Calculated properties

Task: estimate the DFT-PBEsol result for Cd3Zn2STe4 (R3m).
Answer: unit cell volume (hexagonal axes) 892.8 Å³, number of formula units Z 3 and volume per atom 29.76 Å³

Q: What does rSCAN give for cubic BaF2?
A: The unit cell volume is 238.3 Å³, the number of atoms in the cell is 12 and the volume per atom is 19.85 Å³.

Q: What does DFT (r2SCAN) give for cubic BaPdZn (P2_13, no. 198)?
A: The unit cell volume is 325.7 Å³ and the number of formula units Z is 4.

Task: estimate the DFT-PBEsol result for tetragonal Ca2InMgO (P4/mmm, no. 123).
Answer: unit cell volume 101.7 Å³, number of formula units Z 1 and volume per atom 20.35 Å³

Q: What does r2SCAN+rVV10 give for TaW3Se4Te4 (P3m1)?
A: The unit cell volume is 281.9 Å³ and the number of formula units Z is 1.

Q: What does DFT (LDA) give for K2PdC2 (P-3m1)?
A: The unit cell volume (5 atoms) is 111.0 Å³.

Task: estimate the DFT-PBE result for rhombohedral LiNbO3 (R-3c, no. 167).
Answer: unit cell volume (hexagonal axes, 60 atoms) 718.8 Å³

Q: What does SevenNet-0 (machine-learned potential) give for orthorhombic Hf2KLaO6 (Pmm2, no. 25)?
A: The unit cell volume (Z = 1) is 141.2 Å³.

Q: What does hybrid DFT (HSE06) give for tetragonal Ag2AuZn (I-4m2, no. 119)?
A: The unit cell volume is 134.7 Å³ and the number of formula units Z is 2.

Task: estimate the PET-OMat-S+D3(BJ) (machine-learned potential) result for trigonal Na2P2Th (P-3m1, no. 164).
Answer: unit cell volume 118.4 Å³ and number of atoms in the cell 5

Q: What does PET-OMat-S (machine-learned potential) give for rhombohedral AlCu4 (R-3m, no. 166)?
A: The unit cell volume (hexagonal axes) is 187.8 Å³ and the number of formula units Z is 3.

Task: estimate the r2SCAN+rVV10 result for rhombohedral AlGaPS (R3m, no. 160).
Answer: unit cell volume (hexagonal axes, 24 atoms) 501.4 Å³ and volume per atom 20.89 Å³

Task: estimate the DFT (r2SCAN) result for tetragonal Au4Ba2In3Mg (P-4m2, no. 115).
Answer: unit cell volume (Z = 1) 262.0 Å³

Task: estimate the DFT-PBE result for ZnGeAs2 (R3m).
Answer: unit cell volume (hexagonal axes) 285.0 Å³, number of formula units Z 3 and volume per atom 23.75 Å³

Q: What does MACE-MPA-0 (machine-learned potential) give for tetragonal GaLiSe2 (I-42d, no. 122)?
A: The unit cell volume is 386.9 Å³ and the number of atoms in the cell is 16.

Task: estimate the MACE-MPA-0 (machine-learned potential) result for tetragonal IrPtSn4 (P4/mmm, no. 123).
Answer: unit cell volume 135.3 Å³ and number of formula units Z 1

Q: What does r2SCAN+rVV10 give for monoclinic Cu3KTe2 (C2/m, no. 12)?
A: The unit cell volume is 546.0 Å³ and the number of formula units Z is 4.

Task: estimate the r2SCAN+rVV10 result for trigonal Al3C2O2Sc (P3m1, no. 156).
Answer: unit cell volume (Z = 1) 91.84 Å³ and volume per atom 11.48 Å³

Q: What does r2SCAN+rVV10 give for LiBa4BiTe3 (Pbcm)?
A: The unit cell volume (36 atoms) is 1444 Å³.

Task: estimate the PBE+D3(BJ) result for hexagonal SeZn (P6_222, no. 180).
Answer: unit cell volume (Z = 3) 121.9 Å³

Task: estimate the SevenNet-0 (machine-learned potential) result for rhombohedral F6IrZn (R-3, no. 148).
Answer: unit cell volume (hexagonal axes) 327.6 Å³ and number of atoms in the cell 24

Q: What does DFT (r2SCAN) give for rhombohedral In3Se6Y (R3, no. 146)?
A: The unit cell volume (hexagonal axes, 30 atoms) is 799.5 Å³.

Task: estimate the DFT-PBE result for cubic GeO3Sn (Pm-3m, no. 221).
Answer: unit cell volume (5 atoms) 66.27 Å³ and volume per atom 13.25 Å³

Q: What does DFT (r2SCAN) give for KCu4P3 (R-3m)?
A: The unit cell volume (hexagonal axes, 24 atoms) is 414.7 Å³.

Task: estimate the DFT-PBEsol result for tetragonal CaCu4Mg2 (I4/mmm, no. 139).
Answer: unit cell volume (Z = 2) 230.9 Å³ and volume per atom 16.49 Å³

Task: estimate the DFT (r2SCAN) result for α-MnTe (P6_3/mmc, no. 194).
Answer: unit cell volume 97.96 Å³ and number of atoms in the cell 4

Q: What does BEEF-vdW give for rhombohedral Ba2La4O9Sr (R3, no. 146)?
A: The unit cell volume (hexagonal axes, Z = 3) is 951.3 Å³ and the volume per atom is 19.82 Å³.

Q: What does DFT (r2SCAN) give for monoclinic GeK3Te3 (C2/m, no. 12)?
A: The unit cell volume is 1078 Å³ and the number of atoms in the cell is 28.

Q: What does PET-MAD-S 1.6 (machine-learned potential) give for tetragonal InY3Zn2 (P4/mmm, no. 123)?
A: The unit cell volume (Z = 1) is 143.8 Å³.

Task: estimate the DFT (r2SCAN) result for monoclinic LaNa2SbTe4 (P2/m, no. 10).
Answer: unit cell volume 267.6 Å³ and number of formula units Z 1

Q: What does r2SCAN+U give for tetragonal CrK2NaO4 (I-4, no. 82)?
A: The unit cell volume is 261.4 Å³, the number of formula units Z is 2 and the volume per atom is 16.34 Å³.

Q: What does DFT (r2SCAN) give for Ca2GeN2 (Cmce)?
A: The unit cell volume is 627.6 Å³ and the number of atoms in the cell is 40.